Simulation summary

* V5CN4 in P-6m2: anisotropic Eliashberg theory in PBEsol superconducting transition temperature from anisotropic Eliashberg theory 0.0 K